Calculated properties

At the DFT (r2SCAN) level, La1 Mg6 Y5 [Cmmm] shows an energy above the convex hull of 6 meV/atom, a cohesive energy per atom of 3.01 eV per atom, a total density of states (TDOS) at EF of 1.11 per eV per atom, a bare Sommerfeld coefficient of 31.4 mJ/(mol K²) and a ρ of 3.56 g/cm3.
According to DFT (r2SCAN), rock-salt RbH [Fm-3m] (remark: doubtful) has an average linear thermal expansion coefficient at room temperature of 35.64 ppm/°C, an average Grüneisen parameter at room temperature of 1.091, an isobaric heat capacity Cp at room temperature of 40.22 J/(mol K) and a S_298.15 of 62.84 J/(mol K).
At the PBEsol+DMFT level, Zr3Hf2NbN6 [P3m1] shows a Sommerfeld coefficient γ of 11.12 mJ/(mol K²).
According to DFT (r2SCAN), Zr2Ni3CuIn2 [P3m1] has an energy above the convex hull of 20 meV/atom, a cohesive energy per atom of 4.64 eV per atom, a total density of states (TDOS) at EF of 0.52 per eV per atom, a bare Sommerfeld coefficient of 9.76 mJ/(mol K²) and a ρ of 8.40 g/cm3.
According to DFT (r2SCAN), Nb1 Ta5 [Cmmm] has an energy above the convex hull of 8 meV/atom, a cohesive energy per atom of 7.70 eV per atom, a total density of states (TDOS) at EF of 1.27 per eV per atom, a bare Sommerfeld coefficient of 17.94 mJ/(mol K²), a ρ of 15.3 g/cm3 and a ΔEf with SOC of -0.003 eV per atom.
At the r2SCAN+rVV10 level, melt-quenched amorphous Ge31Sb16Se53 (at.%) (remark: a learned potential made the glass) shows a lattice vibrational entropy at room temperature of 5.03 k_B per atom and a zero-point energy of 24.8 meV/atom.
At the r2SCAN+rVV10 level, melt-quenched amorphous B0.46Al0.28Si0.26O0.652N0.652 (remark: a learned potential made the glass) shows a lattice vibrational entropy at room temperature of 1.35 k_B per atom and a zero-point energy of 117 meV/atom.
At the DFT (r2SCAN) level, Ni12Pd2Ge7 [P-6] shows an energy above the convex hull of 41 meV/atom, a cohesive energy per atom of 4.61 eV per atom, a total density of states (TDOS) at EF of 0.33 per eV per atom, a bare Sommerfeld coefficient of 16.2 mJ/(mol K²) and a ρ of 9.20 g/cm3.
At the DFT (r2SCAN) level, Al2 Sc1 [P63/mmc] shows an energy above the convex hull of 0.0 meV/atom, a cohesive energy per atom of 4.27 eV per atom, a total density of states (TDOS) at EF of 0.51 per eV per atom, a bare Sommerfeld coefficient of 3.57 mJ/(mol K²) and a ρ of 3.05 g/cm3. Experiment gives Al2 Sc1 (Fd-3m) a density of 3.017 g/cm³ (X-ray density).
According to r2SCAN+rVV10, melt-quenched amorphous B42C58 (at.%, mass density 1.859 g cm⁻³) (remark: a learned potential made the glass) has a lattice vibrational entropy at room temperature of 0.904 k_B per atom and a zero-point energy of 136 meV/atom.
According to PBEsol, harmonic, InAsSe [Pnma] (element: In) (remark: relaxed again to a volume 8% smaller than its try's) has a PBEsol zero-point energy of 24.4 meV/atom, a PBEsol vibrational entropy S_vib at 298 K of 123.6 J/(mol K), a phonon band centre of the In sublattice (DFT-PBEsol) of 114 cm^-1 and a mean force constant of In (PBEsol) of 122 N/m.
At the DFT (r2SCAN) level, Ag5Au4Sn [P-1] shows an energy above the convex hull of 30 meV/atom, a cohesive energy per atom of 3.18 eV per atom, a total density of states (TDOS) at EF of 0.28 per eV per atom, a bare Sommerfeld coefficient of 6.6 mJ/(mol K²), a ρ of 13.39 g/cm3 and a ΔEf with SOC of -0.048 eV per atom.
At the DFT (r2SCAN) level, B4 Ca1 Rh4 [P42/n] shows an energy above the convex hull of 11 meV/atom, a cohesive energy per atom of 5.98 eV per atom, a total density of states (TDOS) at EF of 0.38 per eV per atom, a bare Sommerfeld coefficient of 8.01 mJ/(mol K²) and a ρ of 7.38 g/cm3.
According to r2SCAN+rVV10, Ge1 K1 La1 S4 [P21] has a lattice vibrational entropy at 50 K of 30.8 J/(mol K), a lattice vibrational entropy at 100 K of 85.4 J/(mol K), a lattice vibrational entropy at 200 K of 172.9 J/(mol K), a lattice vibrational entropy at 298 K of 233.8 J/(mol K), a lattice vibrational entropy at 600 K of 350.0 J/(mol K) and a lattice vibrational entropy at 1000 K of 438.2 J/(mol K).
At the DFT (r2SCAN) level, Cu2 P7 [C2/m] shows a lattice vibrational entropy at 50 K of 12.6 J/(mol K), a lattice vibrational entropy at 100 K of 52.2 J/(mol K), a lattice vibrational entropy at 200 K of 137.7 J/(mol K), a lattice vibrational entropy at 298 K of 207.9 J/(mol K), a lattice vibrational entropy at 600 K of 350.1 J/(mol K) and a lattice vibrational entropy at 1000 K of 461.7 J/(mol K).
At the DFT (r2SCAN) level, perovskite SrIrO3 [Pnma] shows a specific heat capacity at room temperature of 0.322 J/g·K and a molar electronic heat capacity Ce of 1.5 J/(mol K).
At the r2SCAN+rVV10 level, Ba2RhBiN [P4/mmm] shows an energy above the convex hull of 77 meV/atom, a cohesive energy per atom of 4.28 eV per atom, a total density of states (TDOS) at EF of 0.39 per eV per atom, a bare Sommerfeld coefficient of 4.60 mJ/(mol K²), a ρ of 7.22 g/cm3 and a ΔEf with SOC of -0.770 eV per atom.
At the DFT (r2SCAN) level, Nb15Ru [Pm-3m] shows an energy above the convex hull of 3 meV/atom, a cohesive energy per atom of 6.49 eV per atom, a total density of states (TDOS) at EF of 1.18 per eV per atom, a bare Sommerfeld coefficient of 44.6 mJ/(mol K²) and a ρ of 8.78 g/cm3.
At the DFT (r2SCAN) level, TiNi6Zn5 [P2/m] shows an energy above the convex hull of 10 meV/atom, a cohesive energy per atom of 3.63 eV per atom, a total density of states (TDOS) at EF of 0.37 per eV per atom, a bare Sommerfeld coefficient of 10.6 mJ/(mol K²) and a ρ of 8.52 g/cm3.
According to DFT (r2SCAN), europium thioaluminate (EuAl2S4) [Cccm] has a heat capacity at constant volume (50 K) of 39.2 J/(mol K), a heat capacity at constant volume (100 K) of 82.6 J/(mol K), a heat capacity at constant volume (200 K) of 130.9 J/(mol K), a heat capacity at constant volume (298 K) of 151.2 J/(mol K), a heat capacity at constant volume (600 K) of 168.0 J/(mol K) and a heat capacity at constant volume (1000 K) of 172.2 J/(mol K).
At the DFT (r2SCAN) level, O4 Pb1 Si1 [C2221] shows an average linear thermal expansion coefficient at room temperature of 21.89 ppm/°C, an average Grüneisen parameter at room temperature of 0.491, an isobaric heat capacity Cp at room temperature of 105.84 J/(mol K) and a S_298.15 of 127.98 J/(mol K).
According to PBEsol+DMFT, ordered CsCo2Se1.5S0.5 [Amm2] has a Sommerfeld coefficient γ of 30.160 mJ/(mol K²).
According to DFT (r2SCAN), Cu4 Ga3 Pd1 Sr2 [P-4m2] has an energy above the convex hull of 93 meV/atom, a cohesive energy per atom of 3.48 eV per atom, a total density of states (TDOS) at EF of 0.43 per eV per atom, a bare Sommerfeld coefficient of 10.1 mJ/(mol K²) and a ρ of 6.63 g/cm3.
At the r2SCAN+U level, Ca2 Mo1 O6 Zr1 [P21/c] shows a heat capacity at constant volume (50 K) of 24 J/(mol K), a heat capacity at constant volume (100 K) of 81 J/(mol K), a heat capacity at constant volume (200 K) of 160 J/(mol K), a heat capacity at constant volume (298 K) of 198 J/(mol K), a heat capacity at constant volume (600 K) of 234 J/(mol K) and a heat capacity at constant volume (1000 K) of 244 J/(mol K).